Calculated properties

PBE+D3(BJ) predicts that HfMoSe4 (P-3m1, no. 164) has a unit-cell volume (12 atoms) of 262.1 Å³ and a volume per atom of 21.84 Å³. SCAN+rVV10 gives GeSe (Pm-3m, no. 221) a unit-cell volume (Z = 1) of 40.44 Å³ and a volume per atom of 20.22 Å³. DFT-r2SCAN gives LiBaSrIrO6 (P4/nmm, no. 129) a unit-cell volume (20 atoms) of 252.6 Å³. PBE0 predicts that trirutile CoSb2O6 has a unit-cell volume (18 atoms) of 202.0 Å³ and a volume per atom of 11.22 Å³. DFT-r2SCAN gives SrCN2 (Pnnm) a unit-cell volume (8 atoms) of 130.3 Å³ and a volume per atom of 16.29 Å³. DFT-r2SCAN predicts that Ba2YTaO6 (C2/m, no. 12) has a unit-cell volume of 301.8 Å³ and a number of atoms in the cell of 20. DFT-PBEsol gives Hf2TiN3 (Immm, no. 71) a unit-cell volume (Z = 2) of 129.0 Å³. DFT-PBEsol gives Pd3Cu (Pmmm, no. 47) a unit-cell volume (Z = 1) of 55.43 Å³. r2SCAN+U+rVV10 predicts that Ca3VBr8 (R-3m) has a unit-cell volume (hexagonal axes, Z = 3) of 1102 Å³. DFT-PBE gives Co2NiPt (I4/mmm, no. 139) a unit-cell volume of 97.88 Å³ and a number of atoms in the cell of 8. DFT-r2SCAN gives Mg4Pd6SnPb (C2/m, no. 12) a unit-cell volume of 401.5 Å³ and a number of formula units Z of 2. SevenNet-l3i5 (machine-learned potential) gives Co4Al3Ni (Immm) a unit-cell volume of 186.8 Å³ and a number of atoms in the cell of 16. rMS-RPBEl gives NiAs-type ZrTe (P6_3/mmc, no. 194) a unit-cell volume (Z = 2) of 94.66 Å³. r2SCAN+rVV10 gives Np2H2BrCl3 (Pm) a unit-cell volume (16 atoms) of 349.1 Å³ and a volume per atom of 21.82 Å³. r2SCAN+rVV10 predicts that K2Ca4AuSnSb2 (I4/mmm, no. 139) has a unit-cell volume (20 atoms) of 657.4 Å³ and a volume per atom of 32.87 Å³. DFT-r2SCAN gives SrCaB4C4 (I422, no. 97) a unit-cell volume of 226.1 Å³, a number of formula units Z of 2 and a volume per atom of 11.31 Å³. DFT-r2SCAN predicts that glaserite-type K3YbV2O8 has a unit-cell volume (14 atoms) of 224.4 Å³. GFN1-xTB (tight binding) gives h-BN (P63/mmc) a unit-cell volume of 36.73 Å³ and a number of atoms in the cell of 4. WC predicts that wurtzite SiGe (P6_3mc, no. 186) has a unit-cell volume of 85.64 Å³ and a number of formula units Z of 2. DFT-PBEsol gives Zr2PtNi3In2 (P-4m2, no. 115) a unit-cell volume (Z = 1) of 126.8 Å³ and a volume per atom of 15.85 Å³. DFT-PBEsol predicts that InCuO (Cmme, no. 67) has a unit-cell volume of 204.3 Å³ and a number of formula units Z of 4. MACE-MPA-0 (machine-learned potential) gives Pt2Cu (I4/mmm, no. 139) a unit-cell volume of 86.79 Å³, a number of atoms in the cell of 6 and a volume per atom of 14.46 Å³. MACE-MPA-0 (machine-learned potential) predicts that HfZr2Se6 (Immm) has a unit-cell volume of 417.9 Å³ and a number of formula units Z of 2. DFT-PBE predicts that Co2Cu (P2/m, no. 10) has a unit-cell volume (Z = 2) of 67.64 Å³ and a volume per atom of 11.27 Å³.